DFT results

With r2SCAN+rVV10, we obtain for GeSi₇ [Pbam] a unit cell volume of 658.9 Å³, a number of formula units Z of 4 and a volume per atom of 20.59 Å³.

Calculations on Sr₂MgO₂Cl₂ [I4/mmm] with r2SCAN+rVV10 yield a unit cell volume (14 atoms) of 247.5 Å³.

With r2SCAN+rVV10, we obtain for Na₂AgSnCl₈ [P1̄] a unit cell volume (Z = 1) of 299.6 Å³.

With rigid-ion Morse (force field), we obtain for cubic spinel zinc orthosilicate a unit cell volume (Z = 8) of 525.2 Å³ and a volume per atom of 9.379 Å³.

With PBEsol, we obtain for monoclinic zirconium oxide a unit cell volume (12 atoms) of 139.5 Å³ and a volume per atom of 11.63 Å³.

With HSE06, we obtain for MoWO₆ [Cmm2] a unit cell volume of 445.8 Å³, a number of atoms in the cell of 32 and a volume per atom of 13.93 Å³.

With r2SCAN, we obtain for Ba₃Pd₂Bi₂S [Cmcm] a unit cell volume (Z = 4) of 1018 Å³.

Calculations on PbCdS₂ [R3̄m] with PBEsol yield a unit cell volume (hexagonal axes, 12 atoms) of 270.5 Å³.

Calculations on TiNbGe2 [Cmmm] with PET-OMat-S (machine-learned potential) yield a unit cell volume (8 atoms) of 134.1 Å³ and a volume per atom of 16.76 Å³.

With r2SCAN, we obtain for HfTaSi2C4 [P3m1] a unit cell volume (8 atoms) of 101.6 Å³ and a volume per atom of 12.69 Å³.

With PBEsol, we obtain for Y₃FeB₇ [Cmcm] a unit cell volume (44 atoms) of 486.7 Å³.

Calculations on In2GaAs3 [P3m1] with LDA yield a unit cell volume (12 atoms) of 308.4 Å³.

Calculations on BaIr₂Al₃ [Cmcm] with r2SCAN yield a unit cell volume (24 atoms) of 473.0 Å³.

Calculations on Cs₂Ca(SeO₃)₂ [R3̄m] with r2SCAN+rVV10 yield a unit cell volume (hexagonal axes) of 619.4 Å³, a number of formula units Z of 3 and a volume per atom of 18.77 Å³.

Calculations on C₁₄H₁₀CdN₁₂S₂ [C2/c] with r2SCAN+rVV10 yield a unit cell volume (156 atoms) of 1842 Å³.

Calculations on WMoSe₂Te₂ [P6̄m2] with optB88-vdW yield a unit cell volume of 145.4 Å³ and a number of formula units Z of 1.

Calculations on Mn₈FeCoPt₆ [Fmmm] with PBEsol (remark: not the ground state) yield a unit cell volume of 873.5 Å³, a number of formula units Z of 4 and a volume per atom of 13.65 Å³.

With MACE-MPA-0 (machine-learned potential), we obtain for Ti₂Au₃ [P4/nmm] a unit cell volume (Z = 2) of 171.4 Å³.

With MACE-MPA-0 (machine-learned potential), we obtain for V₂InN [R3̄m] a unit cell volume (hexagonal axes) of 155.1 Å³ and a number of atoms in the cell of 12.

Calculations on Cu₃TaSe₃S [R3m] with PET-OMat-S (machine-learned potential) yield a unit cell volume (hexagonal axes, 24 atoms) of 545.2 Å³ and a volume per atom of 22.72 Å³.

Calculations on Fe₂Ni₃ [P3̄m1] with PBE yield a unit cell volume (Z = 2) of 112.5 Å³ and a volume per atom of 11.25 Å³.

With PET-OMAD-S+D3(BJ) (machine-learned potential), we obtain for gallium(II) selenide [P6̄m2] a unit cell volume (Z = 4) of 182.9 Å³.

Calculations on Cr₂SO₄F₂ [C2/c] with PBE+U yield a unit cell volume (Z = 4) of 464.8 Å³.

Calculations on Ba2TaSbO6 [R3] with HSE06 yield a unit cell volume (hexagonal axes, Z = 3) of 493.2 Å³ and a volume per atom of 16.44 Å³.

Calculations on TaNbP₄ [Cm] with PBE yield a unit cell volume of 193.0 Å³, a number of formula units Z of 2 and a volume per atom of 16.08 Å³.

With r2SCAN, we obtain for NaVOF₄·H₂O [Pna2₁] a unit cell volume (40 atoms) of 457.6 Å³.

With HSE06, we obtain for PdNiSn₄ [P4/mmm] a unit cell volume of 127.5 Å³, a number of formula units Z of 1 and a volume per atom of 21.25 Å³.

Calculations on Ag₃CuAl₂ [Amm2] with PBEsol yield a unit cell volume of 182.9 Å³, a number of formula units Z of 2 and a volume per atom of 15.25 Å³.

Calculations on GeSi₂O₆ [C2] with PBE+D3(BJ) yield a unit cell volume of 232.9 Å³ and a number of atoms in the cell of 18.

With vdW-DF3-opt2, we obtain for cubic K2SnBr6 [Fm-3m] a unit cell volume of 1152 Å³ and a number of formula units Z of 4.

Calculations on ZrTiSiGe [Pmm2] with PET-OMat-S (machine-learned potential) yield a unit cell volume (8 atoms) of 137.8 Å³.

With PBEsol, we obtain for Sr3MnN3 [Cmcm] a unit cell volume of 487.8 Å³, a number of formula units Z of 4 and a volume per atom of 17.42 Å³.